DFT results

Compound, Method, Remark, Result
glassy (Ta2O5)0.415(SiO2)0.462(Al2O3)0.062(La2O3)0.062, r²SCAN with HSE06's shift, a learned potential made the glass, computed optical band gap (Tauc) 5.085 eV; index of refraction at 633 nm 1.859
amorphous As29Ge28S30Se13, r²SCAN with HSE06's shift, "a learned potential made the glass; this method failed a lab check: Tauc gap, between like materials", computed optical band gap (Tauc) 1.300 eV
glassy (La2O3)0.227(ZrO2)0.411(Al2O3)0.191(HfO2)0.17, r²SCAN with HSE06's shift, a learned potential made the glass, computed optical band gap (Tauc) 5.51 eV; index of refraction at 633 nm 2.000